First-principles data

compound  space group  functional  remark  total spin moment [μB per formula unit]
CoBi2O6  P-31m  EV93  other calculations of this phase find no net moment  3.06
LaGd3Cd12  P-6m2  HISS  another spin order may be lower  22.29
TiTa2AgZnSn2Ge  Pbcm  DFT-r2SCAN  -  0.00
BeB2O4  Cc  r2SCAN+U  -  0.00